* tetragonal Bi2Nb2O9Sr: r2SCAN with the gap of HSE06, with independent particles highest principal long-wave refractive index 2.32, energy of the single oscillator that stands for its dispersion 7.5 eV
* monoclinic B2O6Pb3 (space group No. 12): r2SCAN+rVV10 with the gap of HSE06, with independent particles highest principal long-wave refractive index 2.16, energy of the single oscillator that stands for its dispersion 7.3 eV